First-principles data

Formula & Space group & Case & Method & Calculated band-gap energy [eV] \\
\hline
ScTiNi & Pnma & - & DFT (r2SCAN) & 0.00 \\
L1₁-ordered PtCu & - & +1.6% biaxial strain in the (10-10) plane, other dimensions held & OFR2 & 0.00 \\
SnZrCl$_6$ & R$\bar{3}$ & +0.8% uniaxial strain along [0001] & hybrid DFT (HSE06) & 3.24 \\
NaCaLaBr$_6$ & P3 & on the lattice of NaPbLaBr6 & DFT (r2SCAN) & 3.61 \\
Cd$_3$Be$_{11}$Te$_{14}$ & P$\bar{4}$m2 & - & hybrid DFT (HSE06) & 2.30 \\
AlGa3P3As & Pm & - & WC & 1.18 \\
Y$_2$TeO$_6$ & I$\bar{4}$2m & - & DFT (LDA) & 2.33 \\
antifluorite K$_2$Se & Fm$\bar{3}$m & - & PBE0 & 3.66 \\
Cu$_2$ZrP$_2$ & P$\bar{3}$m1 & - & r²SCAN+SOC & 0.00 \\
ScCo$_2$RhB & P4/mmm & - & DFT (r2SCAN) & 0.00 \\
La$_2$Zr$_2$O$_7$ & C2/m & - & DFT (r2SCAN) & 4.60 \\
Cs2LuP2S7 & C2 & - & hybrid DFT (HSE06) & 3.33 \\